DFT (r2SCAN) predicts that Ra11Sb4Se5 in C2/m has a total magnetic moment of 0.00 μB per formula unit. r2SCAN+rVV10 gives Co2Pt2CuRu2 in Pm (remark: another spin order may be lower) a total magnetic moment of 4.46 μB per formula unit.